Calculated properties

r2SCAN+rVV10 predicts that monoclinic Ga6SnTe10 (C2, monoclinic) has an electron density of states mass of 1.2 m_e, an effective density of conduction states at 300 K of 3.4e+19 per cm³, a distance to the next conduction band of 0.15 eV, a hole mass of 1.2 m_e, a hole density of states mass of 1.8 m_e and an effective density of valence states at 300 K of 6e+19 per cm³.
r2SCAN predicts that hexagonal Zr10Sn3Bi3 (P-62m, hexagonal) has a unscreened plasma energy of free electrons of 2.35 eV, a least unscreened plasma energy over polarisations of 1.33 eV, a lowest plasmon of 17.01 eV, a sunlight absorbed by an opaque piece of 48 %, a daylight through a 10 nm film of 25 % and a width of hyperbolic range of 0.00 eV.
r2SCAN+rVV10 gives Ga2SbP (P-4m2) a volume of 24.0 Å³ per atom.
r2SCAN gives orthorhombic Nb3Rh3Pd2 (Immm, orthorhombic) an elastic constant (C11) of 339 GPa, an elastic constant (C12) of 208 GPa, an elastic constant (C13) of 180 GPa, an elastic constant (C22) of 283 GPa, an elastic constant (C23) of 191 GPa and an elastic constant (C33) of 297 GPa.
r2SCAN gives LaHfO2N (I212121) an electronic permittivity of 5.81, an ionic permittivity of 37.3, a refractive index of 2.41, a birefringence of 0.142, a reflectance below the gap of 0.171 and an electronic polarisability of 10.2 Å³ per formula unit.
r2SCAN with HSE06 band edges gives a substitutional phosphorus impurity at the silicon site in orthorhombic Cu2SiSeS2 (Imm2, orthorhombic) (optimal growth conditions for forming the defect) a formation energy with Fermi level in mid gap of 1.94 eV.
r2SCAN+U shifted to the HSE06 gap predicts that rhombohedral Li2CdMnF6 (R3, rhombohedral) has an onset of direct absorption at 1 per μm of 5.35 eV, a computed onset above band gap of 1.19 eV, an onset of direct absorption at 10 per μm of 7.56 eV, a direct absorption at 589 nm of 0.00 per μm and an efficiency of an ideal solar cell 0.5 μm thick by direct absorption of 0.0 %.
r2SCAN predicts that tongbaite (Cr3C2) has a resistivity times mean free path along worst axis of 100 ×10⁻¹⁶ Ω m².